Formula & Symmetry & Functional & Result \\
\hline
LaRh2B2 & Fddd & r2SCAN & 11 component of the elastic stiffness tensor in Voigt notation 206 GPa; 12 component of the elastic stiffness tensor in Voigt notation 135 GPa; 13 component of the elastic stiffness tensor in Voigt notation 162 GPa; 22 component of the elastic stiffness tensor in Voigt notation 290 GPa; 23 component of the elastic stiffness tensor in Voigt notation 108 GPa; 33 component of the elastic stiffness tensor in Voigt notation 240 GPa \\
CaScNi4 & F-43m & r2SCAN & 11 component of the elastic stiffness tensor in Voigt notation 174 GPa; 12 component of the elastic stiffness tensor in Voigt notation 104 GPa; 44 component of the elastic stiffness tensor in Voigt notation 57.4 GPa \\
monoclinic Mn$_3$Sc$_3$S$_8$ & C2/m, no. 12 & r2SCAN & 11 component of the elastic stiffness tensor in Voigt notation 114 GPa; 12 component of the elastic stiffness tensor in Voigt notation 54.7 GPa; 13 component of the elastic stiffness tensor in Voigt notation 50.6 GPa; 22 component of the elastic stiffness tensor in Voigt notation 122 GPa; 23 component of the elastic stiffness tensor in Voigt notation 51.1 GPa; 33 component of the elastic stiffness tensor in Voigt notation 126 GPa \\
tetragonal LaScTaIr$_2$ & I$\bar{4}$m2, no. 119 & r2SCAN & 11 component of the elastic stiffness tensor in Voigt notation 201 GPa; 12 component of the elastic stiffness tensor in Voigt notation 111 GPa; 13 component of the elastic stiffness tensor in Voigt notation 114 GPa; 33 component of the elastic stiffness tensor in Voigt notation 187 GPa; 44 component of the elastic stiffness tensor in Voigt notation 26.2 GPa; 66 component of the elastic stiffness tensor in Voigt notation 50.0 GPa \\